| Crystal | Space group | Theory | Result |
|---|---|---|---|
| NbMoF6 | Fm-3m | r2SCAN+U | conventional cell volume (32 atoms) 564.8 Å³; volume per atom 17.65 Å³ |
| Dy4Mg3Co2 | P2/m, no. 10 | DFT-r2SCAN | cell volume (Z = 1) 214.3 Å³; volume per atom 23.81 Å³ |